{"formula": "AgGe2AsSe6", "sg": "C2/c", "xc": "r2SCAN+rVV10", "electric field gradient V_zz at Ag [×10²¹ V/m²]": -14.1, "η_Q(Ag)": 0.71, "electric field gradient V_zz at Ge [×10²¹ V/m²]": 4.21, "η_Q(Ge)": 0.25, "magnitude of the Ge quadrupole coupling constant [MHz]": 20.0, "maximum germanium nuclear quadrupole resonance (NQR) frequency [MHz]": 3.31}
{"formula": "MnGa2Al6", "sg": "P-62m, hexagonal", "xc": "r2SCAN", "remark": "has imaginary modes", "minimum phonon frequency (negative if imaginary) [cm⁻¹]": -31, "frequency of the highest phonon mode [cm⁻¹]": 323}
{"formula": "SrCo(PO4)2", "sg": "C2/m, monoclinic", "xc": "r2SCAN+U", "electric field gradient V_zz at Sr [×10²¹ V/m²]": -8.99, "η_Q(Sr)": 0.14, "magnitude of the Sr quadrupole coupling constant [MHz]": 66.3, "maximum strontium nuclear quadrupole resonance (NQR) frequency [MHz]": 11.0, "electric field gradient V_zz at Co [×10²¹ V/m²]": -11.0, "η_Q(Co)": 0.30}
{"formula": "Tm3Pt4", "sg": "R-3, rhombohedral", "xc": "r2SCAN", "unscreened Drude ħω_p [eV]": 3.11, "lowest bare plasma energy over all polarisations [eV]": 3.01, "lowest bulk plasmon energy [eV]": 13.21, "−Re(ε)/Im(ε) at a wavelength of 633 nm": 0.10, "absorptance averaged over the solar spectrum in the opaque limit [%]": 40, "T_lum (film thickness 10 nm) [%]": 24}